According to PET-OMat-S (machine-learned potential), CdAlInS2Te2 in C2 has a volume of the conventional unit cell (Z = 2) of 425.7 Å³ and a volume per atom of 30.41 Å³.